First-principles data

crystal, space group, system, theory, remark, result
Al3Ru3W2, Amm2, -, hybrid DFT (HSE06), -, DOS within ~0.2 eV of E_F 0.213 states/eV per atom
LaBa3O4, C2/m, -, DFT-PBEsol, -, DOS within ~0.2 eV of E_F 0.220 states/eV per atom; Hill shear modulus 43.84 GPa; isotropic Young's modulus in the Voigt–Reuss–Hill (VRH) scheme 112.5 GPa; ν_H 0.282; polycrystalline P-wave velocity 4.679 km/s; transverse acoustic velocity v_T in polycrystalline form 2.576 km/s
Ga2Ni2Ca(100) surface, I4/mmm, film thickness 8.1 Å, DFT-PBEsol, -, DOS within ~0.2 eV of E_F 0.574 states/eV per atom
NiAgCu4, P-3m1, "(10-10) surface, 4.5 Å film", DFT (r2SCAN), -, DOS within ~0.2 eV of E_F 0.508 states/eV per atom; spin polarization near E_F -37.89 %; maximum local spin moment 0.601 μ_B
Y2Si3Al3, Pmmm, -, HSE12s, "doubtful: the k-mesh, or the interpolation on it, may be too coarse", DOS within ~0.2 eV of E_F 0.419 states/eV per atom
Al2CuNi2, P3m1, -, vdW-DF2, -, DOS within ~0.2 eV of E_F 0.492 states/eV per atom
Ni5Nb, F-43m, at 4 GPa, hybrid DFT (HSE06), -, DOS within ~0.2 eV of E_F 0.432 states/eV per atom
WOBr3, C2/m, -, r2SCAN+rVV10, -, DOS within ~0.2 eV of E_F 0.881 states/eV per atom